r2SCAN+rVV10 run on SrAcI5 (space group P2/m) finished: unit cell volume = 1306 Å³, number of atoms in the cell = 28
DFT-r2SCAN run on ZnMoZrHf (space group P4mm, tetragonal) finished: unit cell volume (Z = 1) = 73.64 Å³
DFT-PBEsol run on HgTi (space group Pmma, orthorhombic) finished: unit cell volume = 72.18 Å³, number of atoms in the cell = 4
DFT-r2SCAN run on Bi2FeGd6 (space group P-62m, hexagonal) finished: unit cell volume (Z = 1) = 261.7 Å³